First-principles data

Se2S (P21) / r2SCAN+rVV10 / energy above hull 41 meV/atom / cohesive energy 2.79 eV/atom / density 3.93 g/cm³
Ca₂Ru₂Ga₂C (C2/m, monoclinic) / r2SCAN / volume 18.4 Å³ per atom
MgAlVS₄ (Imma, orthorhombic) / r2SCAN / mean Bader charge (Mg) 1.68 e / mean Bader charge (Al) 2.37 e / mean Bader charge (V) 1.58 e / mean Bader charge (S) -1.40 e
Pb₃(SeO₃)₂Cl₂ (C2/c, monoclinic) / r2SCAN shifted to the HSE06 gap / refractive index at long wavelengths 2.08 / electronic permittivity 4.33 / refractive index at 589 nm 2.14 / birefringence at long wavelengths 0.139 / birefringence at 589 nm 0.153 / Abbe number 24
Nd₃UO₆Cl₃ (P6₃/m, hexagonal) / r2SCAN / electron density of states mass 4.5 m_e / effective density of conduction states at 300 K 2.4e+20 per cm³ / distance to the next conduction band 0.00 eV / hole mass 1.3 m_e / hole density of states mass 1.2 m_e / effective density of valence states at 300 K 3.5e+19 per cm³
NbIBr2Cl (C2/m) / r2SCAN+rVV10 / volume 30.0 Å³ per atom
ordered Zr₀.₅Ti₀.₅Pd (P2₁/m, monoclinic) / r2SCAN / elastic constant (C44) 60.5 GPa / elastic constant (C55) 54.1 GPa / elastic constant (C66) 41.8 GPa / elastic constant (C15) 21.3 GPa / elastic constant (C25) 13.3 GPa / elastic constant (C35) -32.1 GPa
BaZnOS (P3m1, trigonal) / r2SCAN / formation energy -1.96 eV per atom